Within r2SCAN, Ti<sub>5</sub>Fe<sub>4</sub>Ru [#83] is found to have a total magnetic moment per formula unit of 0.00 μB. Within r2SCAN, La<sub>3</sub>AgSiS<sub>7</sub> [#173] is found to have a magnetic moment per formula unit of 0.00 μB. Within LDA, NpFe<sub>2</sub>Si<sub>2</sub> [#139] (remark: other calculations of this phase find no net moment) is found to have a total magnetic moment per formula unit of 2.72 μB. Within r2SCAN, Tm<sub>10</sub>Pb<sub>4</sub>C<sub>3</sub> [#139] (remark: 4f moments left out) is found to have a total magnetic moment of 0.00 μB/formula unit. Within r2SCAN, Zr6RuSi2 [P-62m] is found to have a total magnetic moment of 0.00 μB per formula unit. Ge<sub>3</sub>Se<sub>2</sub>S [#156] was studied in r2SCAN+rVV10, where its total spin moment per formula unit equals 0.00 μB. Within r2SCAN, NiC [#127] is found to have a total magnetic moment of 0.00 μB per formula unit. La<sub>5</sub>IrPb<sub>3</sub> [#193] was studied in r2SCAN, where its total magnetic moment per formula unit equals 0.00 μB.